* Sc2HfGe2 (P4/mbm), (100) surface, 3.6 Å film: HSE06 calculated Eg 0.00 eV
* Ba2LuVO6 (Fm-3m, cubic), in the unit cell of Ba2ScVO6: HSE06 calculated Eg 3.02 eV
* IrZnGa4 (I4/mcm, tetragonal): r2SCAN calculated Eg 0.00 eV
* KIrO3 (Pn-3, cubic): HSE06 calculated Eg 0.90 eV